Computed values

Compound	Space group	Functional	Remark	Volume of the unit cell (hexagonal axes) [Å³]	Number of formula units Z
bismuth ferrite	#160	MACE-MPA-0 (machine-learned potential)	not the ground state	205.5	3